Formula; Space group; Functional; Result
CuAu-ordered Ga2AsP; P-4m2; DFT (r2SCAN); "11 component of the elastic stiffness tensor in Voigt notation 159 GPa; 12 component of the elastic stiffness tensor in Voigt notation 25.4 GPa; 13 component of the elastic stiffness tensor in Voigt notation 55.1 GPa; 33 component of the elastic stiffness tensor in Voigt notation 130 GPa; 44 component of the elastic stiffness tensor in Voigt notation 66.3 GPa; 66 component of the elastic stiffness tensor in Voigt notation 37.1 GPa"
Bi₂MoSbO₈; Cmmm; r2SCAN+U; "44 component of the elastic stiffness tensor in Voigt notation 26.5 GPa; 55 component of the elastic stiffness tensor in Voigt notation 113 GPa; 66 component of the elastic stiffness tensor in Voigt notation 17.8 GPa"
Ca8Pt2Sb; C2/m; DFT (r2SCAN); "44 component of the elastic stiffness tensor in Voigt notation 15.7 GPa; 55 component of the elastic stiffness tensor in Voigt notation 19.6 GPa; 66 component of the elastic stiffness tensor in Voigt notation 2.4 GPa; 15 component of the elastic stiffness tensor in Voigt notation -5.4 GPa; 25 component of the elastic stiffness tensor in Voigt notation 2.2 GPa; 35 component of the elastic stiffness tensor in Voigt notation 0.7 GPa"
LaIrCu; Imma; DFT (r2SCAN); "44 component of the elastic stiffness tensor in Voigt notation 47.3 GPa; 55 component of the elastic stiffness tensor in Voigt notation 43.7 GPa; 66 component of the elastic stiffness tensor in Voigt notation 23.1 GPa"
wurtz-stannite Ag₂CdGeS₄; -; DFT (r2SCAN); "44 component of the elastic stiffness tensor in Voigt notation 12.9 GPa; 55 component of the elastic stiffness tensor in Voigt notation 14.4 GPa; 66 component of the elastic stiffness tensor in Voigt notation 13.3 GPa"
C16H12MnN2O4; P-1; r2SCAN+rVV10; "24 component of the elastic stiffness tensor in Voigt notation 8.4 GPa; 25 component of the elastic stiffness tensor in Voigt notation -0.4 GPa; 26 component of the elastic stiffness tensor in Voigt notation 3.1 GPa; 34 component of the elastic stiffness tensor in Voigt notation 26.8 GPa; 35 component of the elastic stiffness tensor in Voigt notation -26.7 GPa; 36 component of the elastic stiffness tensor in Voigt notation -16.4 GPa"
Ca₂Rh₂CuSi₃; Amm2; DFT (r2SCAN); "44 component of the elastic stiffness tensor in Voigt notation 56.3 GPa; 55 component of the elastic stiffness tensor in Voigt notation 58.8 GPa; 66 component of the elastic stiffness tensor in Voigt notation 84.0 GPa"
Zn₂GeAs₃; Cc; DFT (r2SCAN); 46 component of the elastic stiffness tensor in Voigt notation -4.6 GPa
SrRhPtGa2; P4/nmm; DFT (r2SCAN); "11 component of the elastic stiffness tensor in Voigt notation 151 GPa; 12 component of the elastic stiffness tensor in Voigt notation 77.2 GPa; 13 component of the elastic stiffness tensor in Voigt notation 88.7 GPa; 33 component of the elastic stiffness tensor in Voigt notation 144 GPa; 44 component of the elastic stiffness tensor in Voigt notation 36.9 GPa; 66 component of the elastic stiffness tensor in Voigt notation 36.2 GPa"
Mn₄CrO₈; C2/m; r2SCAN+U; "44 component of the elastic stiffness tensor in Voigt notation 28.2 GPa; 55 component of the elastic stiffness tensor in Voigt notation 35.5 GPa; 66 component of the elastic stiffness tensor in Voigt notation 105 GPa; 15 component of the elastic stiffness tensor in Voigt notation 5.9 GPa; 25 component of the elastic stiffness tensor in Voigt notation 0.9 GPa; 35 component of the elastic stiffness tensor in Voigt notation 10.7 GPa"
SnN₂S₂; C2/m; r2SCAN+rVV10; "44 component of the elastic stiffness tensor in Voigt notation 4.2 GPa; 55 component of the elastic stiffness tensor in Voigt notation 3.9 GPa; 66 component of the elastic stiffness tensor in Voigt notation 32.7 GPa; 15 component of the elastic stiffness tensor in Voigt notation 0.7 GPa; 25 component of the elastic stiffness tensor in Voigt notation -1.1 GPa; 35 component of the elastic stiffness tensor in Voigt notation 0.7 GPa"
PdPtSi; P-62m; DFT (r2SCAN); "11 component of the elastic stiffness tensor in Voigt notation 286 GPa; 12 component of the elastic stiffness tensor in Voigt notation 218 GPa; 13 component of the elastic stiffness tensor in Voigt notation 173 GPa; 33 component of the elastic stiffness tensor in Voigt notation 236 GPa; 44 component of the elastic stiffness tensor in Voigt notation 95.0 GPa"
Ta2NbSb; Ama2; DFT (r2SCAN); "44 component of the elastic stiffness tensor in Voigt notation 129 GPa; 55 component of the elastic stiffness tensor in Voigt notation 72.3 GPa; 66 component of the elastic stiffness tensor in Voigt notation 72.2 GPa"
CaGa₂Sb₂O₇; R32; DFT (r2SCAN); "11 component of the elastic stiffness tensor in Voigt notation 122 GPa; 12 component of the elastic stiffness tensor in Voigt notation 76.5 GPa; 13 component of the elastic stiffness tensor in Voigt notation 20.4 GPa; 33 component of the elastic stiffness tensor in Voigt notation 96.2 GPa; 44 component of the elastic stiffness tensor in Voigt notation 14.3 GPa; 14 component of the elastic stiffness tensor in Voigt notation 4.9 GPa"
C22H18CdN8O8; P-1; r2SCAN+rVV10; "24 component of the elastic stiffness tensor in Voigt notation 1.3 GPa; 25 component of the elastic stiffness tensor in Voigt notation -0.2 GPa; 26 component of the elastic stiffness tensor in Voigt notation 0.9 GPa; 34 component of the elastic stiffness tensor in Voigt notation 0.1 GPa; 35 component of the elastic stiffness tensor in Voigt notation 19.9 GPa; 36 component of the elastic stiffness tensor in Voigt notation -1.8 GPa"
ScMgPt; Cmcm; DFT (r2SCAN); "11 component of the elastic stiffness tensor in Voigt notation 178 GPa; 12 component of the elastic stiffness tensor in Voigt notation 97.3 GPa; 13 component of the elastic stiffness tensor in Voigt notation 75.7 GPa; 22 component of the elastic stiffness tensor in Voigt notation 131 GPa; 23 component of the elastic stiffness tensor in Voigt notation 75.5 GPa; 33 component of the elastic stiffness tensor in Voigt notation 154 GPa"